crystal, symmetry, case, method, "unscreened free-carrier plasma energy (r2SCAN meta-GGA, any SOC correction included) [eV]"
monoclinic Pt2Rh5, "C2/m, no. 12", spin-orbit: if heavy, "the bands' velocities (r2SCAN, with PBEsol's spin-orbit correction)", 6.82